According to r2SCAN meta-GGA, VCrP2 (Pmc21) has a volume dependence of the magnetic moment, ∂ln m/∂ln V of 1.52 and a K of 102 GPa.
At the r2SCAN meta-GGA level, cubic MnPt<sub>6</sub>In (Fm-3m) shows a volume dependence of the magnetic moment, ∂ln m/∂ln V of 0.36 and a K of 220 GPa.
According to r2SCAN meta-GGA, tetragonal Fe<sub>4</sub>Co<sub>3</sub>Rh (P4/mmm) has a volume dependence of the magnetic moment, ∂ln m/∂ln V of 0.33 and a K of 203 GPa.
At the r²SCAN+U level, Tl2Ni(SO4)2·6H2O (P21/c) shows a volume dependence of the magnetic moment, ∂ln m/∂ln V of -0.03 and a K of 29.3 GPa.
According to r2SCAN meta-GGA, rhombohedral Ba<sub>4</sub>Pd<sub>3</sub>NbO<sub>12</sub> (R-3m) has a volume dependence of the magnetic moment, ∂ln m/∂ln V of 0.20 and a K of 122 GPa.
According to r2SCAN meta-GGA, V4CoRu5 (P4/mmm) has a volume dependence of the magnetic moment, ∂ln m/∂ln V of 2.83 and a K of 245 GPa.
According to r2SCAN meta-GGA, hexagonal Mg<sub>2</sub>Co<sub>3</sub>Ga (P6<sub>3</sub>/mmc) has a volume dependence of the magnetic moment, ∂ln m/∂ln V of 0.76 and a K of 116 GPa.
At the r2SCAN meta-GGA level, cubic Fe<sub>4</sub>RhAu (F-43m) shows a volume dependence of the magnetic moment, ∂ln m/∂ln V of 0.49 and a K of 183 GPa.
According to r²SCAN+U, cubic Sr2NiRuO6 (#225) has a volume dependence of the magnetic moment, ∂ln m/∂ln V of 0.01 and a K of 154 GPa.
According to r2SCAN meta-GGA, NiPdPt6 (P4/mmm) has a volume dependence of the magnetic moment, ∂ln m/∂ln V of 1.73 and a K of 249 GPa.
According to r2SCAN meta-GGA, hexagonal NbCoIr (P6<sub>3</sub>/mmc) has a volume dependence of the magnetic moment, ∂ln m/∂ln V of 3.51 and a K of 259 GPa.
At the r2SCAN meta-GGA level, orthorhombic Ti<sub>2</sub>NbIr (Ama2) shows a volume dependence of the magnetic moment, ∂ln m/∂ln V of 1.39 and a K of 197 GPa.
At the r²SCAN+rVV10 level, NbMoSe4 (P-6m2) shows a volume dependence of the magnetic moment, ∂ln m/∂ln V of 0.90 and a K of 38.0 GPa.
According to r2SCAN meta-GGA, orthorhombic Mn<sub>3</sub>Ni<sub>5</sub> (Cmmm) has a volume dependence of the magnetic moment, ∂ln m/∂ln V of 0.66 and a K of 167 GPa.
At the r2SCAN meta-GGA level, Y4Sc3 (I4/mmm) shows a volume dependence of the magnetic moment, ∂ln m/∂ln V of 0.22 and a K of 43.8 GPa.
At the r2SCAN meta-GGA level, La3TiAl8 (R3m) shows a volume dependence of the magnetic moment, ∂ln m/∂ln V of 1.40 and a K of 73.2 GPa.
According to r2SCAN meta-GGA, tetragonal EuTa<sub>2</sub>O<sub>6</sub> (P4/mmm) has a volume dependence of the magnetic moment, ∂ln m/∂ln V of 0.03 and a K of 219 GPa.
According to r²SCAN+rVV10, cubic Ti<sub>4</sub>SnTe<sub>8</sub> (F-43m) has a volume dependence of the magnetic moment, ∂ln m/∂ln V of 0.41 and a K of 44.1 GPa.
At the r2SCAN meta-GGA level, Y2Ru3Zn (R-3m) shows a volume dependence of the magnetic moment, ∂ln m/∂ln V of 2.16 and a K of 142 GPa.
According to r2SCAN meta-GGA, cubic YbCr<sub>2</sub>Al<sub>20</sub> (Fd-3m) has a volume dependence of the magnetic moment, ∂ln m/∂ln V of 3.17 and a K of 91.6 GPa.
At the r2SCAN meta-GGA level, tetragonal Mn<sub>2</sub>Ni<sub>9</sub>Ge (P4/mmm) shows a volume dependence of the magnetic moment, ∂ln m/∂ln V of 0.61 and a K of 194 GPa.
At the r2SCAN meta-GGA level, hexagonal TiPtAl (P6<sub>3</sub>/mmc) shows a volume dependence of the magnetic moment, ∂ln m/∂ln V of 3.54 and a K of 164 GPa.
At the r2SCAN meta-GGA level, Ba3Sc2O7 (I4/mmm) shows a volume dependence of the magnetic moment, ∂ln m/∂ln V of 0.26 and a K of 106 GPa.
According to r2SCAN meta-GGA, Fe3Al2B2 (Cmmm) has a volume dependence of the magnetic moment, ∂ln m/∂ln V of 1.75 and a K of 169 GPa.
According to r2SCAN meta-GGA, tetragonal MgZr<sub>2</sub>TiC (P4/mmm) has a volume dependence of the magnetic moment, ∂ln m/∂ln V of 5.46 and a K of 126 GPa.
According to r2SCAN meta-GGA, tetragonal Ba<sub>2</sub>SrCaRh (P4/mmm) has a volume dependence of the magnetic moment, ∂ln m/∂ln V of 4.95 and a K of 18.9 GPa.
At the r2SCAN meta-GGA level, tetragonal Ba<sub>3</sub>Sr<sub>4</sub>In (P4/mmm) shows a volume dependence of the magnetic moment, ∂ln m/∂ln V of -0.19 and a K of 12.6 GPa.
At the r2SCAN meta-GGA level, Ca2YRhO6 (P21/c) shows a volume dependence of the magnetic moment, ∂ln m/∂ln V of 0.07 and a K of 150 GPa.
At the r2SCAN meta-GGA level, tetragonal Co<sub>2</sub>PdPt<sub>9</sub> (P4/mmm) shows a volume dependence of the magnetic moment, ∂ln m/∂ln V of 0.57 and a K of 245 GPa.
According to r2SCAN meta-GGA, tetragonal MnFeGa<sub>2</sub> (P4/mmm) has a volume dependence of the magnetic moment, ∂ln m/∂ln V of 0.71 and a K of 122 GPa.
According to r2SCAN meta-GGA, G-phase Sc<sub>6</sub>Co<sub>16</sub>Si<sub>7</sub> has a volume dependence of the magnetic moment, ∂ln m/∂ln V of 2.69 and a K of 162 GPa.
According to r2SCAN meta-GGA, tetragonal V<sub>5</sub>Mn<sub>4</sub>Co (P4/mmm) has a volume dependence of the magnetic moment, ∂ln m/∂ln V of 2.16 and a K of 104 GPa.